Computed values

compound & symmetry & functional & remark & result \\
\hline
Sr$_{3}$GaVO$_{7}$ & I4mm, tetragonal & PBE+U & - & net moment per formula unit 0.00 μB \\
Mg$_{3}$Ga$_{2}$SiO$_{8}$ & P4$_{3}$32, cubic & r2SCAN & - & magnetic moment 0.00 μB/formula unit \\
MnAl$_{4}$ & I4/m, tetragonal & WC & other calculations of this phase find no net moment & total spin moment 1.39 μB/formula unit \\
ThMnSiH & P4/nmm, tetragonal & r2SCAN & - & total magnetic moment 0.00 μB per formula unit \\
NiS$_{2}$ & P2$_{1}$/c, monoclinic & r2SCAN+rVV10 & - & magnetic moment per formula unit 0.00 μB \\
ErMnIr$_{4}$ & F$\bar{4}$3m, cubic & LDA+U+SOC & not the ground state & net magnetic moment 7.43 μB/formula unit \\
Al2F7 & R3m & r2SCAN & - & total magnetic moment 0.00 μB/formula unit \\
LaLuCu$_{4}$ & P6/mmm, hexagonal & r2SCAN & - & total magnetic moment 0.00 μB per formula unit \\
NaAmGeO4 & Pnma & r2SCAN & - & magnetic moment 6.00 μB/formula unit \\
Ta$_{2}$RuRhCo$_{2}$Al$_{2}$ & P$\bar{4}$m2, tetragonal & r2SCAN & another spin order may be lower & total spin moment per formula unit 3.00 μB \\
CaVSi$_{2}$O$_{6}$ & C2/c, monoclinic & r2SCAN+U & - & total magnetic moment 0.00 μB/formula unit \\
CoNi8Sn2S2 & I-4m2 & r2SCAN & - & net magnetic moment per formula unit 0.00 μB \\
Rb$_{3}$Ta(O$_{2}$)$_{4}$ & I$\bar{4}$2m, tetragonal & PBEsol & - & total spin moment per formula unit 0.00 μB \\
NaLuO$_{2}$ & R$\bar{3}$m, rhombohedral & r2SCAN & - & net magnetic moment 0.00 μB/formula unit \\
Ge2Se3 & P63/mmc & vdW-DF-cx & - & magnetic moment 0.00 μB/formula unit \\
VCo$_{7}$ & P$\bar{6}$m2, hexagonal & r2SCAN & - & total magnetic moment 8.99 μB/formula unit \\